Task: estimate the r2SCAN+rVV10 result for rutile tellurium dioxide.
Answer: unit cell volume 86.16 Å³ and number of formula units Z 2

Task: estimate the PBEsol+D3(BJ) result for magnesium phosphide (Mg3P2) [#164].
Answer: unit cell volume (5 atoms) 92.30 Å³

Task: estimate the PBE+U result for Na2LuCoF7 [Imma].
Answer: unit cell volume 637.1 Å³ and number of formula units Z 4

Q: What does HSE give for LiBeAs [#129]?
A: The unit cell volume (6 atoms) is 85.80 Å³ and the volume per atom is 14.30 Å³.

Task: estimate the PET-MAD-S 1.6 (machine-learned potential) result for SnGe8Si3 [#25].
Answer: unit cell volume (Z = 1) 276.8 Å³

Task: estimate the GGA-PBE result for L11 NiCu [#166].
Answer: unit cell volume (hexagonal axes) 68.04 Å³ and number of formula units Z 3

Q: What does PET-OMat-S (machine-learned potential) give for pyrite iron(II) disulfide?
A: The unit cell volume (12 atoms) is 156.4 Å³.

Task: estimate the r²SCAN result for WRh2Cu [#139].
Answer: unit cell volume 109.6 Å³ and number of atoms in the cell 8